DFT results

crystal  space group  method  result  measured
Pb1 Y1 Zr1  P4/nmm, No. 129  r2SCAN  energy above the ground-state hull 0.0 meV/atom; cohesive energy of the solid 4.78 eV/atom; electronic density of states at the Fermi level N(E_F) 0.60 per eV per atom; Sommerfeld constant without mass enhancement 4.26 mJ/(mol K²); mass density 7.96 g cm⁻³; formation energy with SOC -0.586 eV/atom  -
Eu1 La1 P4 Pd4  P4/mmm, No. 123  r2SCAN  energy above the ground-state hull 11 meV/atom; cohesive energy of the solid 4.64 eV/atom; electronic density of states at the Fermi level N(E_F) 0.45 per eV per atom; Sommerfeld constant without mass enhancement 10.6 mJ/(mol K²); mass density 8.03 g cm⁻³  -
Bi2 Ca3 Rh1  Pnma, No. 62  r2SCAN+rVV10  energy above the ground-state hull 40 meV/atom; cohesive energy of the solid 3.77 eV/atom; electronic density of states at the Fermi level N(E_F) 0.33 per eV per atom; Sommerfeld constant without mass enhancement 4.62 mJ/(mol K²); mass density 6.25 g cm⁻³; formation energy with SOC -0.822 eV/atom  -
As1 Se1  P-3m1, No. 164  r2SCAN+rVV10  energy above the ground-state hull 35 meV/atom; cohesive energy of the solid 2.96 eV/atom; electronic density of states at the Fermi level N(E_F) 0.011 per eV per atom; Sommerfeld constant without mass enhancement 0.06 mJ/(mol K²); mass density 5.55 g cm⁻³  As1 Se1 (monoclinic, P21/c): density 4.811 g/cm³
La2MnScSe6  P21/c  r2SCAN+rVV10  energy above the ground-state hull 38 meV/atom; cohesive energy of the solid 5.09 eV/atom; electronic density of states at the Fermi level N(E_F) 0.03 per eV per atom; Sommerfeld constant without mass enhancement 0.8 mJ/(mol K²); mass density 5.73 g cm⁻³  -
HfTaGe  Pnma  r2SCAN  energy above the ground-state hull 0.0 meV/atom; cohesive energy of the solid 6.71 eV/atom; electronic density of states at the Fermi level N(E_F) 0.44 per eV per atom; Sommerfeld constant without mass enhancement 3.09 mJ/(mol K²); mass density 13.23 g cm⁻³; formation energy with SOC -0.644 eV/atom  -
Pt1 Rh1 Y1 Zn1  F-43m, No. 216  r2SCAN  energy above the ground-state hull 119 meV/atom; cohesive energy of the solid 4.95 eV/atom; electronic density of states at the Fermi level N(E_F) 0.54 per eV per atom; Sommerfeld constant without mass enhancement 5.04 mJ/(mol K²); mass density 11.03 g cm⁻³; formation energy with SOC -0.756 eV/atom  -
O1 Sc4  Cmce, No. 64  r2SCAN  energy above the ground-state hull 20 meV/atom; cohesive energy of the solid 5.06 eV/atom; electronic density of states at the Fermi level N(E_F) 0.79 per eV per atom; Sommerfeld constant without mass enhancement 9.35 mJ/(mol K²); mass density 3.36 g cm⁻³  -
Cl6 K1 Mo2 O2  C2/m, No. 12  r2SCAN+U+rVV10  energy above the ground-state hull 23 meV/atom; electronic density of states at the Fermi level N(E_F) 0.20 per eV per atom; Sommerfeld constant without mass enhancement 5.2 mJ/(mol K²); mass density 3.30 g cm⁻³  -
Mn1 Pd14 W1  P4/mmm, No. 123  r2SCAN  energy above the ground-state hull 24 meV/atom; cohesive energy of the solid 4.42 eV/atom; electronic density of states at the Fermi level N(E_F) 0.85 per eV per atom; Sommerfeld constant without mass enhancement 32.2 mJ/(mol K²); mass density 12.05 g cm⁻³; formation energy with SOC -0.133 eV/atom  -
Li3 Mn2 Np1 Se6  C2/m, No. 12  r2SCAN  energy above the ground-state hull 3 meV/atom; cohesive energy of the solid 3.83 eV/atom; electronic density of states at the Fermi level N(E_F) 0.41 per eV per atom; Sommerfeld constant without mass enhancement 11.8 mJ/(mol K²); mass density 5.60 g cm⁻³; formation energy with SOC -1.270 eV/atom  -
Mn3Fe  Cmmm  r2SCAN  energy above the ground-state hull 93 meV/atom; cohesive energy of the solid 3.50 eV/atom; electronic density of states at the Fermi level N(E_F) 0.63 per eV per atom; Sommerfeld constant without mass enhancement 5.96 mJ/(mol K²); mass density 6.78 g cm⁻³  -
Ag2 Ru1 V1  P4/nmm, No. 129  r2SCAN  energy above the ground-state hull 97 meV/atom; cohesive energy of the solid 4.24 eV/atom; electronic density of states at the Fermi level N(E_F) 0.50 per eV per atom; Sommerfeld constant without mass enhancement 4.72 mJ/(mol K²); mass density 9.89 g cm⁻³  -
Ca2 Rh3 Y2  R-3m, No. 166  r2SCAN  energy above the ground-state hull 54 meV/atom; cohesive energy of the solid 4.70 eV/atom; electronic density of states at the Fermi level N(E_F) 0.44 per eV per atom; Sommerfeld constant without mass enhancement 7.35 mJ/(mol K²); mass density 5.87 g cm⁻³  -
Al8 Fe9 Y2  R-3m, No. 166  r2SCAN  energy above the ground-state hull 11 meV/atom; cohesive energy of the solid 4.47 eV/atom; electronic density of states at the Fermi level N(E_F) 0.38 per eV per atom; Sommerfeld constant without mass enhancement 16.9 mJ/(mol K²); mass density 5.37 g cm⁻³  -
La2 Si1 Sn1  Amm2, No. 38  r2SCAN  energy above the ground-state hull 38 meV/atom; cohesive energy of the solid 4.77 eV/atom; electronic density of states at the Fermi level N(E_F) 0.71 per eV per atom; Sommerfeld constant without mass enhancement 6.64 mJ/(mol K²); mass density 6.07 g cm⁻³; formation energy with SOC -0.829 eV/atom  -